Calculated properties

| Compound | Symmetry | Method | Mean linear thermal expansion at 300 K [ppm/K] | Mean linear thermal expansion from 300 to 1000 K [ppm/K] | Fully quasi harmonic thermal expansion at 300 K [ppm/K] | Mean Gruneisen parameter at 300 K | Thermal pressure at 300 K [MPa/K] | Zero point swelling [% of volume] |
|---|---|---|---|---|---|---|---|---|
| NiTa₂O₆ | #136 | r2SCAN+U | 6.4 | 7.6 | 6.7 | 1.42 | 3.9 | 0.58 |
| Y₆MoO₁₂ | #148 | r2SCAN | 8.7 | 9.9 | 9.1 | 1.63 | 4.0 | 0.67 |